Computed values

At the r2SCAN level, ErCu2Si2 (space group I4/mmm) shows a CIE L* of 75, an a* of 6, a CIELAB b* (+ yellow, − blue) of 1 and a CIELAB chroma C* of 6.
At the r2SCAN level, Lu2In (space group P6_3/mmc) shows a CIE L* of 77, an a* of 6, a CIELAB b* (+ yellow, − blue) of 6 and a CIELAB chroma C* of 9.
At the r2SCAN level, Y2Pt4AgGe3 (space group P-4m2) shows a CIE L* of 70, an a* of 6, a CIELAB b* (+ yellow, − blue) of 0.00 and a CIELAB chroma C* of 6.
At the r2SCAN level, Ba2Pt2Sn (space group C2/c) shows a CIE L* of 77, an a* of -4, a CIELAB b* (+ yellow, − blue) of 10 and a CIELAB chroma C* of 11.